Calculated properties

compound; space group; case; functional; remark; result
Ag3Cu3P2S8; No. 1; C_{i}; r²SCAN, against HSE06's band edges; -; "donor CTL below the CB minimum 1.79 eV; acceptor charge transition level referenced to the VBM 1.74 eV; depth ΔE of the deepest defect level from the closer of E_c and E_v 0.60 eV"
AgCu2PS4; Pmn21; interstitial H; r²SCAN, against HSE06's band edges; -; "donor CTL below the CB minimum 1.21 eV; acceptor charge transition level referenced to the VBM 1.22 eV; depth ΔE of the deepest defect level from the closer of E_c and E_v 1.21 eV; ΔE_form(H_i, q = +1) at the VBM 0.83 eV"
orthorhombic Zr3N4; -; Pb_{Zr}; r²SCAN, against HSE06's band edges; -; "donor CTL below the CB minimum 1.77 eV; acceptor charge transition level referenced to the VBM 1.66 eV; depth ΔE of the deepest defect level from the closer of E_c and E_v 0.33 eV"
α-Si3N4; -; Cr_{Si}; r²SCAN, against HSE06's band edges; -; "donor CTL below the CB minimum 5.25 eV; acceptor charge transition level referenced to the VBM 3.37 eV; depth ΔE of the deepest defect level from the closer of E_c and E_v 2.76 eV; defect emission peak energy 2.55 eV; classical capture barrier 1.98 eV"
Cu2HgSiTe2S2; No. 5; H_{i}; r²SCAN, against HSE06's band edges; -; "donor CTL below the CB minimum 0.38 eV; depth ΔE of the deepest defect level from the closer of E_c and E_v 0.38 eV; acceptor charge transition level referenced to the VBM 0.63 eV; ΔE_form(H_i, q = +1) at the VBM 1.07 eV"
MgZnSi2As4; No. 82; Mn_{Si}; r²SCAN, against HSE06's band edges; -; "donor CTL below the CB minimum 1.57 eV; acceptor charge transition level referenced to the VBM 0.54 eV; depth ΔE of the deepest defect level from the closer of E_c and E_v 0.70 eV; defect emission peak energy 1.04 eV; classical capture barrier 3.44 eV"
Bi24V2O41; No. 16; Sn_{Bi}; r²SCAN, against HSE06's band edges; -; "donor CTL below the CB minimum 0.60 eV; acceptor charge transition level referenced to the VBM 2.20 eV; depth ΔE of the deepest defect level from the closer of E_c and E_v 0.60 eV"
Pb2MgO5; No. 63; Sn_{Pb}; r²SCAN, against HSE06's band edges; -; "donor CTL below the CB minimum 0.96 eV; depth ΔE of the deepest defect level from the closer of E_c and E_v 0.48 eV"
Mg4CdSe5; P3m1; As on Se's site; r²SCAN+rVV10, against HSE06's band edges; -; "donor CTL below the CB minimum 2.24 eV; acceptor charge transition level referenced to the VBM 1.03 eV; depth ΔE of the deepest defect level from the closer of E_c and E_v 1.03 eV; defect emission peak energy 1.18 eV; classical capture barrier 0.86 eV"
wolframite InTaO4; No. 13; Cu_{i}; r²SCAN, against HSE06's band edges; -; "donor CTL below the CB minimum 0.64 eV; depth ΔE of the deepest defect level from the closer of E_c and E_v 2.64 eV"
forsterite (Mg2SiO4); No. 62; Mg_{Si}; r²SCAN, against HSE06's band edges; -; "donor CTL below the CB minimum 6.24 eV; depth ΔE of the deepest defect level from the closer of E_c and E_v 3.25 eV"
Ga3Al5O12; No. 146; K_{i}; r²SCAN, against HSE06's band edges; -; "donor CTL below the CB minimum 1.43 eV; depth ΔE of the deepest defect level from the closer of E_c and E_v 1.43 eV"
AgMgCdAlS4; No. 82; Pd_{Ag}; r²SCAN+rVV10, against HSE06's band edges; -; "donor CTL below the CB minimum 2.10 eV; acceptor charge transition level referenced to the VBM 1.94 eV; depth ΔE of the deepest defect level from the closer of E_c and E_v 0.99 eV; peak position of the acceptor luminescence band 1.45 eV; classical capture barrier 1.06 eV"
periclase (MgO); -; Zn_{i}; r²SCAN, against HSE06's band edges; -; "donor CTL below the CB minimum 0.92 eV; depth ΔE of the deepest defect level from the closer of E_c and E_v 1.20 eV"
La3NbO7; No. 62; Ca_{La}; r²SCAN, against HSE06's band edges; -; "donor CTL below the CB minimum 3.57 eV; depth ΔE of the deepest defect level from the closer of E_c and E_v 0.91 eV; acceptor charge transition level referenced to the VBM 0.91 eV"
YTa3N6; P21/m; interstitial Ni; r²SCAN, against HSE06's band edges; -; "donor CTL below the CB minimum 0.36 eV; depth ΔE of the deepest defect level from the closer of E_c and E_v 0.58 eV"
PtN2; No. 205; Ta_{Pt}; r²SCAN, against HSE06's band edges; -; "donor CTL below the CB minimum 1.15 eV; acceptor charge transition level referenced to the VBM 1.79 eV; depth ΔE of the deepest defect level from the closer of E_c and E_v 1.15 eV"
Ag2Zn(CO3)2; No. 148; As_{O}; r²SCAN, against HSE06's band edges; -; "donor CTL below the CB minimum 1.66 eV; acceptor charge transition level referenced to the VBM 2.23 eV; depth ΔE of the deepest defect level from the closer of E_c and E_v 1.48 eV"
InAl3Sb4; Pmn21; interstitial H; r²SCAN, against HSE06's band edges; -; "donor CTL below the CB minimum 0.89 eV; acceptor charge transition level referenced to the VBM 0.49 eV; depth ΔE of the deepest defect level from the closer of E_c and E_v 0.49 eV; ΔE_form(H_i, q = +1) at the VBM 1.44 eV"
HgBeTe2; I-42d; interstitial H; r²SCAN+rVV10, against HSE06's band edges; -; "donor CTL below the CB minimum 0.96 eV; acceptor charge transition level referenced to the VBM 0.94 eV; depth ΔE of the deepest defect level from the closer of E_c and E_v 0.94 eV; ΔE_form(H_i, q = +1) at the VBM 1.12 eV"
Zn2TeSe; R3m; Ge on Te's site; r²SCAN+rVV10, against HSE06's band edges; -; donor CTL below the CB minimum 1.28 eV
Cu2CdSnSe2S2; No. 5; Li_{i}; a hydrogen-like model (on r²SCAN's band mass); a hydrogen-like estimate; "donor CTL below the CB minimum 0.01 eV; depth ΔE of the deepest defect level from the closer of E_c and E_v 0.01 eV"
Zn2SnSiP4; No. 82; Cu_{i}; r²SCAN, against HSE06's band edges; -; "donor CTL below the CB minimum 0.08 eV; acceptor charge transition level referenced to the VBM 1.87 eV; depth ΔE of the deepest defect level from the closer of E_c and E_v 0.08 eV"
Ac3Si6N11; Pmmn; B on Si's site; r²SCAN, against HSE06's band edges; -; "donor CTL below the CB minimum 3.18 eV; depth ΔE of the deepest defect level from the closer of E_c and E_v 0.87 eV; B acceptor level above the valence band maximum 0.87 eV"
Ruddlesden–Popper Sr4Ti3O10; -; Cl_{i}; r²SCAN, against HSE06's band edges; -; "donor CTL below the CB minimum 2.07 eV; acceptor charge transition level referenced to the VBM 1.29 eV; depth ΔE of the deepest defect level from the closer of E_c and E_v 1.29 eV"
beta-As2Te3; No. 166; Zn_{i}; a hydrogen-like model (on r²SCAN+rVV10's band mass); a hydrogen-like estimate; "donor CTL below the CB minimum 0.00 eV; depth ΔE of the deepest defect level from the closer of E_c and E_v 0.00 eV"
In2SbAs; No. 115; Na_{i}; a hydrogen-like model (on r²SCAN+rVV10's band mass); a hydrogen-like estimate; "donor CTL below the CB minimum 0.00 eV; depth ΔE of the deepest defect level from the closer of E_c and E_v 0.00 eV"